1. monolayer HfSe2 stacked on monolayer PtSeTe: r2SCAN+rVV10 (remark: unreliable, as it has next to no gap) interlayer binding energy per unit area 14.3 meV/Å^2, interlayer spacing 3.63 Å, interface dipole 0.147 eV
2. Ba2AuTe3 (No. 63): r2SCAN+rVV10 optical reflectivity R at 450 nm 30 %, optical reflectivity R at 550 nm 21 %, optical reflectivity R at 633 nm 18 %, optical reflectivity R at 650 nm 16 %
3. Tl2MnTe3O12 (No. 166): HSE06 calculated minimum direct band gap 3.10 eV, calculated band-gap energy (incl. SOC) 3.10 eV
4. ErSi (Cmcm): r²SCAN ħΩ_p 4.0 eV, root-mean-square Fermi velocity 0.54 ×10⁶ m/s, electronic density of states N(E_F) for both spin directions 0.44 per eV per atom, λ_e-ph 0.27, transport electron-phonon coupling constant 0.32, median phonon energy weighted by α_tr²F(ω)/ω 15 meV
5. Sr2Au3ZnGa4 (No. 115): r²SCAN closest Au–Ga contact distance 2.59 Å, closest Zn–Ga contact distance 2.61 Å, closest Sr–Ga contact distance 3.38 Å
6. BaMg2N2 (No. 164): PET-OMat-S+D3(BJ) (machine-learned potential) atomic volume 15.7 Å³/atom
7. KAuSe2 (No. 127): r2SCAN with spin–orbit coupling (remark: The undoped crystal's own electrons and holes change the coefficient by 10 μV/K or more up to 10¹⁹ per cm³ at 900 K, and the second set's often at heavier doping and lower temperature too. Those values, of which some even have their sign reversed, hang on the gap, and on giving electrons and holes the same relaxation time. r2SCAN usually makes a gap too narrow. HSE06 gives these bands a gap of 1.60 eV) Seebeck coefficient at zero doping and T = 600 K -392 uV/K, Seebeck coefficient at zero doping and T = 900 K -287 uV/K
8. CaMgSi (No. 216): PBEsol lowest ω_opt(Γ) (< 0 if imaginary) 229.3 cm^-1, optical birefringence (extraordinary minus ordinary) 0.000